Within HSE06, Hg-site Sm in CuHg2AlS4 [I-4] (Wyck. 2c, x/a = 0, y/b = 0.5, z/c = 0.25) (remark: 4f levels left out) is found to have a transition level above valence band (+1/0) of 1.33 eV and a transition level below conduction band (+1/0) of 0.00 eV.
epsilon-indium(III) sulfide (biaxially strained by +1% in the (10-10) plane) was studied in r2SCAN, where its lowest optical phonon at the zone centre (negative if imaginary) equals 63.69 cm⁻¹.
CeTcPO [P4/nmm] was studied in r2SCAN, where its volume equals 16.4 Å³ per atom.
glassy (Ta2O5)0.562(ZrO2)0.438 was studied in r²SCAN+rVV10 (remark: a learned potential made the glass), where its harmonic heat capacity (500 K) equals 0.381 J/(g K) and its harmonic heat capacity (600 K) equals 0.395 J/(g K).
Within r²SCAN+rVV10, C14H13Cl2NO2S [P-1] is found to have a mean Bader basin volume (C) of 10.3 Å³, a mean Bader basin volume (H) of 6.3 Å³, a mean Bader basin volume (O) of 17.6 Å³, a mean Bader basin volume (N) of 13.0 Å³, a mean Bader basin volume (S) of 5.9 Å³ and a mean Bader basin volume (Cl) of 29.1 Å³.
Within r2SCAN, RbNa2VO4 [I-42m] is found to have a mean Bader basin volume (Rb) of 24.7 Å³, a mean Bader basin volume (Na) of 9.2 Å³, a mean Bader basin volume (V) of 7.6 Å³ and a mean Bader basin volume (O) of 18.6 Å³.
a (1 0 0)-oriented Rb2HgSnTe4 surface [I-42m] (terminated by 2 Te, with Rb2HgSn beneath) was studied in r²SCAN+rVV10, where its tensile surface stress averaged over directions equals 0.1 N/m.
Within r2SCAN, Mg2Hg3S4Te [R3m] is found to have a volume of 26.7 Å³ per atom.
Within r2SCAN, IrPt3Si4 [Pm] is found to have a resistivity times mean free path along worst axis of 30.3 ×10⁻¹⁶ Ω m².
bismuth monotelluride (BiTe) [P6_3/mmc] was studied in mTASK (remark: doubtful), where its density of states within about 0.2 eV of the Fermi level equals 0.557 states/eV per atom.
Within HSE06, Pt on Si's site next to interstitial C in diamond cubic Si [Fd-3m] (remark: Pt_Si–C_i(0) can rearrange into a lower defect; the host may rearrange around Pt_Si–C_i(0); Pt_Si–C_i can rearrange into a lower defect) is found to have a binding energy (positive if they attract) (Fermi level at mid-gap) of 1.63 eV and a binding energy (positive if they attract) (between neutral defects) of 1.63 eV.
Within WC, Mg4RhAu [P4/mmm] (remark: without LO-TO splitting) is found to have a top optical phonon of 353 cm⁻¹.
Electrons in Cu2CdGeSe2S2 [C2] was studied in HSE06+SOC, where its highest power factor over relaxation time (with a coefficient of at least 100 microvolt per K, 600 K) equals 3.9 ×10¹⁰ W/(m K² s) and its highest power factor over relaxation time (with a coefficient of at least 100 microvolt per K, 900 K) equals 9.3 ×10¹⁰ W/(m K² s).
Mg2CdZnTe4 [C2] was studied in PBEsol, where its volume equals 32.2 Å³ per atom.
Sm2ZrS5 [Pnma] was studied in r2SCAN (remark: 4f levels left out), where its theoretical band gap equals 1.41 eV.
LiAcSi [P6_3/mmc] was studied in r2SCAN, where its states at Fermi level with spin-orbit coupling equals 0.08 per eV per atom.